First-principles data

1. MoSi2-type Au2Al [I4/mmm]: r2SCAN total spin moment per formula unit 0.00 μB
2. monoclinic Cs3W5S10F3 [C2]: r²SCAN+rVV10 total spin moment per formula unit 0.00 μB
3. hexagonal Y3CuSiS7 [P63]: r2SCAN total spin moment per formula unit 0.00 μB
4. orthorhombic BaW32Al4Ge4B32 [Cmmm]: r2SCAN total spin moment per formula unit 0.00 μB
5. FeRh2Se4 [P-1]: LDA total spin moment per formula unit 0.00 μB
6. tetragonal Rb3SnF5 [I4cm]: PBE total spin moment per formula unit 0.00 μB
7. Cr2CuAgSbS6 [C2]: LDA (remark: another spin order may be lower) total spin moment per formula unit 5.00 μB
8. triclinic Cu3(AsO4)2 [P-1]: r2SCAN total spin moment per formula unit 0.00 μB
9. Mg3B14C6N8 [P-3]: r²SCANh total spin moment per formula unit 0.00 μB
10. AgPaF6 [P42/m]: r2SCAN total spin moment per formula unit 0.00 μB
11. cubic CoTi [Pm-3m]: r2SCAN (remark: doubtful) total spin moment per formula unit 0.88 μB
12. PrSF [P4/nmm]: B1WC (remark: other calculations of this phase find no net moment) total spin moment per formula unit 2.00 μB
13. tetragonal YBaCuRuO5 [P4mm]: PBEsol total spin moment per formula unit 0.37 μB
14. tetragonal Cu5Co4Ni [P4/mmm]: PBEsol (remark: doubtful; another spin order may be lower) total spin moment per formula unit 6.14 μB
15. hexagonal Sc2S [P63mc]: r2SCAN total spin moment per formula unit 0.17 μB
16. cubic Sr3GaO [Pm-3m]: r2SCAN total spin moment per formula unit 0.00 μB
17. rhombohedral Y2CoAgO6 [R-3]: HSE06 (remark: another spin order may be lower) total spin moment per formula unit 2.0 μB
18. Fe2P-type Pd2Ge: revTPSS total spin moment per formula unit 0.00 μB
19. Li8Cd2As2Se3 [R-3m]: r²SCAN+rVV10 total spin moment per formula unit 0.00 μB
20. tetragonal Ca4Cr6CoO16 [I-4m2]: r2SCAN (remark: another spin order may be lower) total spin moment per formula unit 5.00 μB
21. NdCoSi [P4/nmm]: r2SCAN (remark: 4f moments left out) total spin moment per formula unit 0.00 μB
22. monoclinic K2NiVF8 [P2/c]: r2SCAN (remark: another spin order may be lower) total spin moment per formula unit 3.0 μB
23. trigonal Ca2HgN [P-3m1]: r²SCAN+rVV10 total spin moment per formula unit 0.00 μB
24. SiTe [R-3m]: r²SCAN+D4 total spin moment per formula unit 0.00 μB